Computed values

Formula & Symmetry & Method & Remark & Calculated exciton binding energy Eb accounted for in the optical band gap [eV] \\
\hline
HfPb2O6 & Pbcn & the Wannier-Mott model (on r²SCAN's masses and permittivity) & by the Wannier-Mott model & 0.09 \\